Simulation summary

Formula  Space group  Case  Method  Remark  Result
Sc₃Ni₆Al₂  Im3̄m, No. 229  -  r²SCAN  -  phonon energy at 50% accumulation of the 77 K electrical resistivity 19 meV
BaGaSn  P63/mmc  -  r²SCAN  -  density of states at the Fermi energy including spin-orbit interaction 0.44 per eV per atom
NpO₂F₂  R3̄m, No. 166  ε_[112̄0] = +1%, uniaxial  rVV10  -  net magnetization 0.20 μ_B/atom
TiAuAl  F4̄3m, No. 216  -  HSE  -  computed minimum vertical gap between the valence and conduction bands 1.24 eV; computed electronic band gap Eg with SOC included 1.03 eV; computed smallest same-k valence-to-conduction gap with SOC 1.04 eV
Pd20Te7  R-3  -  r²SCAN, harmonic  -  highest frequency in the r²SCAN phonon dispersion 190 cm⁻¹; min. cell-doubling phonon freq. (r2SCAN, imaginary as negative) 21 cm⁻¹; r2SCAN first phonon gap ω_top/ω_bottom (no gap = 1) 1; r2SCAN rms vibrational amplitude of Te per Cartesian direction at 0 K 0.0374 Å; average vibrational frequency of Te (r2SCAN) 121 cm⁻¹; tellurium mean force constant ⟨F⟩ calculated with r2SCAN 125 N/m
monoclinic benzene (C6H6)  P21/c  at 1 GPa  DFT-LDA  -  conduction-band effective mass 1.07 m0
K2Se5  C2/m  -  r²SCAN+rVV10  -  net magnetization 0.00 μ_B/atom
orthorhombic GdAlO₃  -  -  HSE06+D3  of the electrons alone, at long wavelengths  index of refraction 1.98; n_max − n_min 0.0281